First-principles data

When AgMgSn2Se4 [P2/m] is calculated with r2SCAN, the minimum Mg–Se interatomic distance is 2.75 Å, the minimum Ag–Se interatomic distance is 2.85 Å and the minimum Sn–Se interatomic distance is 2.88 Å.
When tetragonal InPd8 [I4/mmm, no. 139] is calculated with r2SCAN, the nearest-neighbour Pd–Pd distance is 2.77 Å and the minimum Pd–In interatomic distance is 2.79 Å.
We ran r2SCAN on Sc4Mg3Au [P4/mmm] and found that its minimum Sc–Au interatomic distance is 2.95 Å and its minimum Sc–Mg interatomic distance is 3.07 Å.
We ran r2SCAN on Sr2Ir2InSn3 [Cm] and found that its minimum Ir–Sn interatomic distance is 2.72 Å, its minimum Ir–In interatomic distance is 2.78 Å and its minimum Sr–Ir interatomic distance is 3.17 Å.
When cubic VMgRbO4 [F-43m, no. 216] is calculated with r2SCAN, the minimum V–O interatomic distance is 1.70 Å, the minimum Mg–O interatomic distance is 1.90 Å and the minimum Rb–O interatomic distance is 3.47 Å.
When orthorhombic Hf4SrN6 [Cmcm, no. 63] is calculated with r2SCAN, the minimum Hf–N interatomic distance is 2.00 Å and the minimum Sr–N interatomic distance is 2.49 Å.
We ran r²SCAN+U on monoclinic PuScCa2O6 [P2_1/c, no. 14] and found that its minimum Sc–O interatomic distance is 2.10 Å, its minimum Pu–O interatomic distance is 2.13 Å and its minimum Ca–O interatomic distance is 2.33 Å.
We ran r2SCAN on monoclinic Ag3SiF7 [Cm, no. 8] and found that its minimum Si–F interatomic distance is 1.67 Å and its minimum Ag–F interatomic distance is 2.22 Å.
We ran r2SCAN on tetragonal ThAs2 [P4/nmm, no. 129] and found that its nearest-neighbour As–As distance is 2.90 Å and its minimum Th–As interatomic distance is 2.99 Å.
We ran r2SCAN on ScMgGe [P-62m] and found that its minimum Mg–Ge interatomic distance is 2.69 Å and its minimum Sc–Ge interatomic distance is 2.86 Å.
When monoclinic AuNiCa4 [C2/c, no. 15] is calculated with r2SCAN, the minimum Ca–Ni interatomic distance is 2.88 Å and the minimum Ca–Au interatomic distance is 3.02 Å.
We ran r2SCAN on trigonal AuPd2Mg6 [P-3m1, no. 164] and found that its minimum Mg–Au interatomic distance is 2.65 Å and its minimum Mg–Pd interatomic distance is 2.70 Å.
We ran r²SCAN+rVV10 on monoclinic C10H12CuN6S2 [P2_1/c, no. 14] and found that its minimum C–H interatomic distance is 1.08 Å, its minimum C–N interatomic distance is 1.18 Å, its minimum C–S interatomic distance is 1.61 Å and its minimum Cu–N interatomic distance is 1.92 Å.
We ran r2SCAN on monoclinic AuNiBa4 [C2/c, no. 15] and found that its minimum Ba–Ni interatomic distance is 2.90 Å and its minimum Ba–Au interatomic distance is 3.35 Å.
We ran r²SCAN+rVV10 on tetragonal ScYSb [I4/mmm, no. 139] and found that its minimum Sc–Sb interatomic distance is 3.05 Å and its minimum Y–Sb interatomic distance is 3.15 Å.
We ran r²SCAN+rVV10 on monoclinic C12H11ClO [Cc, no. 9] and found that its minimum C–H interatomic distance is 1.08 Å, its minimum C–O interatomic distance is 1.23 Å, its nearest-neighbour C–C distance is 1.37 Å and its minimum C–Cl interatomic distance is 1.74 Å.
When S2O6I2F2 [P212121] is calculated with r²SCAN+rVV10, the minimum S–O interatomic distance is 1.42 Å, the minimum S–F interatomic distance is 1.56 Å and the minimum I–O interatomic distance is 2.10 Å.
When C10H24Cl2GeP2 [C2/c] is calculated with r²SCAN+rVV10, the minimum C–H interatomic distance is 1.09 Å, the minimum C–P interatomic distance is 1.82 Å, the minimum Ge–P interatomic distance is 2.46 Å and the minimum Ge–Cl interatomic distance is 2.59 Å.
When monoclinic C2S2Cl4 [P2_1/c, no. 14] is calculated with r²SCAN+rVV10, the minimum C–Cl interatomic distance is 1.78 Å and the minimum C–S interatomic distance is 1.82 Å.
When orthorhombic Bi3PtBa [Pmn2_1, no. 31] is calculated with r²SCAN+rVV10, the minimum Pt–Bi interatomic distance is 2.70 Å and the minimum Ba–Pt interatomic distance is 3.40 Å.
We ran r2SCAN on monoclinic Al8Pd2La [C2/m, no. 12] and found that its minimum Pd–Al interatomic distance is 2.51 Å and its minimum La–Al interatomic distance is 3.21 Å.
We ran r2SCAN on orthorhombic Co2ThGeC [Cmcm, no. 63] and found that its minimum Co–C interatomic distance is 1.79 Å, its minimum Co–Ge interatomic distance is 2.46 Å and its minimum Th–C interatomic distance is 2.68 Å.
We ran r2SCAN on trigonal RhInRb2O4 [P-3m1, no. 164] and found that its minimum Rh–O interatomic distance is 2.11 Å, its minimum In–O interatomic distance is 2.21 Å and its minimum Rb–O interatomic distance is 2.77 Å.
We ran r2SCAN on tetragonal Dy2O2Te [I4/mmm, no. 139] and found that its minimum Dy–O interatomic distance is 2.24 Å and its minimum Dy–Te interatomic distance is 3.43 Å.